Computed values

- Cs2NiIrO6 (P-3m1): HSE sizes of the largest moments within atomic spheres (Ir) 1.17 μB, sizes of the largest moments within atomic spheres (O) 0.24 μB
- NaCaVO4 (Cmcm): r²SCAN electron Frohlich coupling 6.36, hole Frohlich coupling 7.34, mean longitudinal polar phonon 45 meV
- K2TiF6 (P63mc): r²SCAN bulk over shear modulus 1.91, longitudinal sound speed 3.96 km/s, transverse sound speed 2.20 km/s, mean sound speed 2.45 km/s, Debye temperature 296 K, minimum lattice thermal conductivity 0.77 W/(m K)
- BiCdO2Br (I4mm): r2SCAN+rVV10 volume 18.7 Å³/atom
- Si2N2O glass, Mn_Si, site average: HSE (remark: this method missed its lab check in oxides; a learned potential made the glass) vertical level above valence band (charge -1 to -2) 4.31 eV, vertical level below conduction band (charge -1 to -2) 0.37 eV, vertical level above valence band (charge -2 to -1) 2.29 eV, vertical level below conduction band (charge -2 to -1) 2.40 eV
- tetragonal LaCuOS(101)/rhombohedral Al2O3(0001) heterostructure: r2SCAN+rVV10 with HSE06 band edges valence offset (film less substrate) 3.60 eV, conduction offset (film less substrate) -1.74 eV
- Y5GaSi2 (I4/mcm): r²SCAN field gradient Vzz (Ga) 0.67 ×10²¹ V/m², field gradient's asymmetry (Ga) 0.00, quadrupole coupling size (Ga) 2.75 MHz, highest NQR line (Ga) 1.38 MHz, field gradient Vzz (Si) 2.95 ×10²¹ V/m², field gradient's asymmetry (Si) 0.35
- LaAuZn2 (F-43m): r²SCAN permittivity at 633 nm (ε1) -13, permittivity at 633 nm (ε2) 12
- Cu2ZnGe0.125Sn0.875S4 (I-42m), chemically disordered alloy: r²SCAN energy of formation -0.57 eV/atom
- YPd4Ga2 (P42/mnm): r²SCAN absorption of a small sphere in water (400 to 700 nm) 19 μm²/μm³, absorption of a small sphere in water (700 to 1350 nm) 5.1 μm²/μm³
- GaAs, C_As–Si_Ga: HSE (remark: shallow levels aren't counted) only stable charge 0 e
- Fm-3m Al(100) on I-42m Cu2CdGeTe4(001): r2SCAN+rVV10 shortest distance across 2.51 Å, interface dipole -0.18 eV
- C2H2BClF3N (P-1): r2SCAN+D3(BJ) lattice constant a 7.390 Å, lattice constant b 7.432 Å, lattice constant c 9.089 Å, density 1.963 g/cm³, mean distance to the nearest neighbour 1.283 Å, shortest distance from N to its first shell of neighbours 1.142 Å
- La2N2S (C2/c), positive charge carriers (holes): r2SCAN+SOC (remark: The undoped crystal's own electrons and holes change the coefficient by 10 μV/K or more up to 10¹⁹ per cm³ at 900 K, and the second set's often at heavier doping and lower temperature too. Those values hang on the gap, and on giving electrons and holes the same relaxation time. r2SCAN usually makes a gap too narrow. HSE06 gives these bands a gap of 1.26 eV) Seebeck coefficient at 900 K (doping 1e+18 per cm³) 162 μV/K, Seebeck coefficient at 900 K (doping 1e+19 per cm³) 493 μV/K, Seebeck coefficient at 900 K (doping 1e+20 per cm³) 349 μV/K, Seebeck coefficient at 900 K (doping 1e+21 per cm³) 158 μV/K
- CaCoOsO6 (P312): r2SCAN+U energy above hull 30 meV/atom, density 5.92 g/cm³, formation energy with spin-orbit coupling -1.697 eV/atom
- CaLaGe3 (Cmcm): r²SCAN interband ε2 (3 eV) 15, interband ε2 (5 eV) 8.3
- orthorhombic AgSCN (Pnnm): r²SCAN electron Frohlich coupling 4.04, electron polaron binding 56 meV, electron polaron mass 2.4 m_e, hole Frohlich coupling 4.93, hole polaron binding 69 meV, hole polaron mass 6.0 m_e
- stannite Cu2HgSnSe4, electron transport: r2SCAN+SOC (remark: The undoped crystal's own electrons and holes change the coefficient by 10 μV/K or more up to 10¹⁸ per cm³ at 300 K, up to 10¹⁹ at 600 K and up to 10²⁰ at 900 K, and the second set's often at heavier doping and lower temperature too. Those values hang on the gap, and on giving electrons and holes the same relaxation time. r2SCAN can close a real gap) highest power factor over relaxation time (300 K) 3.6 ×10¹⁰ W/(m K² s), highest power factor over relaxation time (600 K) 12 ×10¹⁰ W/(m K² s), highest power factor over relaxation time (900 K) 22 ×10¹⁰ W/(m K² s)
- Na(110) on KTaO3(110) (cubic perovskite structure): r2SCAN+rVV10 (remark: this method failed a lab check: a work of adhesion's change between two substrates) work of separation 0.87 J/m², work of adhesion (at most twice the metal's surface energy) 0.53 J/m², contact angle 0 degrees
- Y12Co6Bi (Im-3): r2SCAN+SOC orbital moments (spins along a, Y) -0.003 μB, orbital moments (spins along a, Co) 0.043 μB
- Sr2Zr7O16 (R-3), electron transport: r2SCAN+SOC Seebeck coefficient at 900 K (doping 1e+18 per cm³) -842 μV/K, Seebeck coefficient at 900 K (doping 1e+19 per cm³) -644 μV/K, Seebeck coefficient at 900 K (doping 1e+20 per cm³) -445 μV/K, Seebeck coefficient at 900 K (doping 1e+21 per cm³) -247 μV/K
- Y2MgS3 (P-3m1): r2SCAN, from the optical spectrum plasma energy of the free electrons 3.51 eV
- ScRu2Ge2 (I4/mmm): DFT-LDA density of states within about 0.4 eV of the Fermi level 0.557 states/eV per atom
- wolframite InTaO4 (P2/c): B3LYP computed least direct gap 5.66 eV, density 8.03 g/cm³, energy above competing phases -40 meV/atom
- CaPdSeO6 (P312), positive charge carriers (holes): HSE06+SOC highest power factor over relaxation time (300 K) 9.9 ×10¹⁰ W/(m K² s), highest power factor over relaxation time (600 K) 21 ×10¹⁰ W/(m K² s), highest power factor over relaxation time (900 K) 25 ×10¹⁰ W/(m K² s)
- BeZrSe (P-3m1): GGA-PBEsol bulk modulus 44 GPa
- Sr2Cu2TeO6Br2 (P21/c): r2SCAN+U electrons per atom (filled shells, Cu 3d) 9.2, band centre from the valence band top (filled shells, Cu 3d) -3.28 eV, electrons per atom (filled shells, Te 5s) 0.7, band centre from the valence band top (filled shells, Te 5s) -9.55 eV, electrons per atom (filled shells, Te 5p) 1.2, band centre from the valence band top (filled shells, Te 5p) -5.51 eV
- NiZn8Ga2 (C2/m): r²SCAN interband ε2 (0.5 eV) 112, interband ε2 (0.75 eV) 87, interband ε2 (1 eV) 69, interband ε2 (1.25 eV) 52, interband ε2 (1.5 eV) 40, interband ε2 (2 eV) 32
- CsSbO2 (C2/c), 300 K: r²SCAN lattice thermal conductivity within one 100 nm grain (a) 1.1 W/(m K), lattice thermal conductivity within one 100 nm grain (b) 0.51 W/(m K), lattice thermal conductivity within one 100 nm grain (c) 2.1 W/(m K)
- Ca2VO3 (P-3m1): r2SCAN+U bulk modulus 137 GPa
- Sb2PoSe2 (R3m): r2SCAN+rVV10 electron density of states mass 1.0 m_e, effective density of conduction states at 300 K 2.5e+19 per cm³, distance to the next conduction band 0.40 eV, hole mass 0.23 m_e, hole mass within layers 0.23 m_e, hole density of states mass 1.1 m_e
- diopside (CaMgSi2O6): HSE06+D3 bulk modulus 122 GPa; vs expt.: bulk modulus = 114 GPa (298 K, adiabatic)